At the DFT-r2SCAN level, the (NH₄)₃Ga₂(PO₄)₃ (110) surface (No. 15) (outermost layer HO, subsurface HO and N₂H₂P) shows an outer atoms move out from slab middle (O) of -0.23 Å and an outer atoms move out from slab middle (H) of -0.77 Å.
At the DFT-r2SCAN level, the (1-10) surface of Ag3SbF12 (P-1) (ending in F over F and F) shows an outer atoms move out from slab middle (F) of 0.00 Å.
At the r2SCAN+rVV10 level, the AgCuIn₂Se₄ (101) surface (No. 121) (outermost layer half a layer of Cu, subsurface Se) shows an outer atoms move out from slab middle (Cu) of -1.10 Å.
At the DFT-r2SCAN level, the (010) surface of V6Si5 (Ibam) (ending in half a plane of Si over VSi) shows an outer atoms move out from slab middle (Si) of -0.34 Å.
At the DFT-r2SCAN level, the Zr₈Si (110) surface (No. 139) (outermost layer 2 Zr, subsurface Zr) shows an outer atoms move out from slab middle (Zr) of -0.12 Å.
At the DFT-r2SCAN level, the LiBiF₆ (0001) surface (No. 148) (outermost layer half a layer of Li, subsurface 3 F) shows an outer atoms move out from slab middle (Li) of -0.67 Å.
According to DFT-r2SCAN, the (100) surface of Zr5AlPb2 (I4/mcm) (ending in Zr over Pb) has an outer atoms move out from slab middle (Zr) of -0.32 Å.
According to r2SCAN+rVV10, the (10-11) surface of BaSrAg2P2 (P-3m1) (ending in half a plane of Sr over Ag) has an outer atoms move out from slab middle (Sr) of -0.42 Å.
According to DFT-r2SCAN, the CaRhO₃ (100) surface (No. 63) (outermost layer CaRhO₃, subsurface CaRhO₃) has an outer atoms move out from slab middle (Ca) of 0.02 Å and an outer atoms move out from slab middle (Rh) of -0.09 Å.
At the DFT-r2SCAN level, the Sr₃BCNCl₂ (100) surface (No. 62) (outermost layer Cl, subsurface Cl) shows an outer atoms move out from slab middle (Cl) of -0.25 Å.
According to DFT-r2SCAN, the In₈IrO₈ (111) surface (No. 225) (outermost layer 3 O, subsurface 4 In) has an outer atoms move out from slab middle (O) of -0.07 Å.
At the DFT-r2SCAN level, the Ta₂Co₂AlSb (101) surface (No. 122) (outermost layer half a layer of Co, subsurface TaSb, Co and TaAl) shows an outer atoms move out from slab middle (Co) of -0.20 Å.
According to r2SCAN+rVV10, the ordered Cd₀.₅Zn₀.₅Se (001) surface (No. 115) (outermost layer half a layer of Cd, subsurface Se) has an outer atoms move out from slab middle (Cd) of -1.28 Å.
At the DFT-r2SCAN level, the Al₆Ge₅ (011̄2) surface (No. 167) (outermost layer Al, subsurface Ge) shows an outer atoms move out from slab middle (Al) of -0.87 Å.
According to r2SCAN+rVV10, the LiSrBi (101) surface (No. 62) (outermost layer Bi, subsurface 2 Sr) has an outer atoms move out from slab middle (Bi) of -0.12 Å.
At the DFT-r2SCAN level, the GdAl (001) surface (No. 63) (outermost layer half a layer of Al, subsurface Gd₂Al) shows an outer atoms move out from slab middle (Al) of -0.24 Å.
At the DFT-r2SCAN level, the La₂Al₂Ge₃ (001) surface (No. 12) (outermost layer Ge, subsurface Al) shows an outer atoms move out from slab middle (Ge) of -0.14 Å.
According to DFT-r2SCAN, the Ta₃Si₂ (100) surface (No. 127) (outermost layer half a layer of Ta, subsurface Si) has an outer atoms move out from slab middle (Ta) of -0.21 Å.
At the DFT-r2SCAN level, the Zn₂Ge₃O₈ (210) surface (No. 212) (outermost layer O, subsurface half a layer of Zn and Ge₂O₃) shows an outer atoms move out from slab middle (O) of 0.01 Å.
At the DFT-r2SCAN level, the (101) surface of YZn3 (Pnma) (ending in YZn over Zn) shows an outer atoms move out from slab middle (Zn) of 0.01 Å and an outer atoms move out from slab middle (Y) of -0.19 Å.
At the DFT-r2SCAN level, the BiCuO₃ (001) surface (No. 62) (outermost layer half a layer of Bi₂Cu₂, subsurface O, 2 O, 2 O, O, Bi₂Cu₂ and O) shows an outer atoms move out from slab middle (Bi) of 0.04 Å and an outer atoms move out from slab middle (Cu) of -0.52 Å.
According to r2SCAN+rVV10, the TlCrTe₂ (101̄1) surface (No. 164) (outermost layer half a layer of Te, subsurface half a layer of Cr, half a layer of Te and Tl) has an outer atoms move out from slab middle (Te) of 0.13 Å.
At the DFT-r2SCAN level, the (100) surface of YIrGe2 (Immm) (ending in YIrGe2 over YIrGe2) shows an outer atoms move out from slab middle (Ir) of -0.12 Å and an outer atoms move out from slab middle (Ge) of 0.21 Å.
At the DFT-r2SCAN level, the Cd₂ZnS₃ (100) surface (No. 44) (outermost layer Cd₂ZnS₃, subsurface Cd₂ZnS₃) shows an outer atoms move out from slab middle (Cd) of -0.41 Å and an outer atoms move out from slab middle (Zn) of -0.52 Å.
According to r2SCAN+rVV10, the (100) surface of GeS (P4/nmm) (ending in half a plane of GeS over GeS) has an outer atoms move out from slab middle (Ge) of 0.02 Å and an outer atoms move out from slab middle (S) of 0.07 Å.
At the DFT-r2SCAN level, the (111) surface of Co23B6 (Fm-3m) (ending in 3 Co over 3 Co and 3 B) shows an outer atoms move out from slab middle (Co) of -0.10 Å.
At the DFT-r2SCAN level, the (11-2) surface of CaAlTaO5 (C2/c) (ending in O over O and CaAlO) shows an outer atoms move out from slab middle (O) of -0.77 Å.
According to DFT-r2SCAN, the (112) surface of Sr2ZnWO6 (I4/m) (ending in 2 O over O) has an outer atoms move out from slab middle (O) of -0.09 Å.
According to DFT-r2SCAN, the Tm₃Al₂ (101) surface (No. 136) (outermost layer Tm, subsurface Al) has an outer atoms move out from slab middle (Tm) of -0.11 Å.
At the DFT-r2SCAN level, the (100) surface of Li2Sr3 (P42/mnm) (ending in Sr over Sr and 2 Li) shows an outer atoms move out from slab middle (Sr) of -0.08 Å.
At the DFT-r2SCAN level, the Ag₆SiF₁₂ (0001) surface (No. 148) (outermost layer 3 F, subsurface 3 F and 3 Ag) shows an outer atoms move out from slab middle (F) of -0.10 Å.
At the DFT-r2SCAN level, the ordered Ba₀.₂Sr₀.₈O (101) surface (No. 12) (outermost layer BaSr₄O₅, subsurface BaSr₄O₅) shows an outer atoms move out from slab middle (O) of -0.11 Å, an outer atoms move out from slab middle (Sr) of -0.06 Å and an outer atoms move out from slab middle (Ba) of 0.09 Å.